Computed values

tetragonal GaNb2 [I4/mmm, no. 139]
functional: MS2
volume of the conventional unit cell: 101.4 Å³
number of formula units Z: 2

YTi2Rh2 [I4/mmm]
functional: DFT (PBEsol)
conventional cell volume (Z = 2): 185.3 Å³

rhombohedral TiScC2 [R-3m, no. 166]
functional: r2SCAN meta-GGA
volume of the conventional unit cell (hexagonal axes, 12 atoms): 136.1 Å³
volume per atom: 11.34 Å³

orthorhombic Fe2U3Ge7 [Cmmm, no. 65]
functional: r2SCAN meta-GGA
cell volume: 444.7 Å³
number of formula units Z: 2
volume per atom: 18.53 Å³

rhombohedral AlInN2 [R-3m, no. 166]
functional: DFT (PBEsol)
unit-cell volume (hexagonal axes): 124.8 Å³
number of formula units Z: 3

orthorhombic Nb3Ag2S6Te [Amm2, no. 38]
functional: r2SCAN meta-GGA
unit-cell volume (Z = 2): 473.2 Å³

orthorhombic SnLa3O [Imm2, no. 44]
functional: SG4
unit cell volume (10 atoms): 268.8 Å³

Ni4Ag [C2/m]
functional: HSE06 hybrid DFT
volume of the unit cell (10 atoms): 127.6 Å³